Compound, Space group, Functional, Atomic volume [A^3/atom]
Ba3Au3P2, "Cmcm, no. 63", r2SCAN+rVV10, 28.4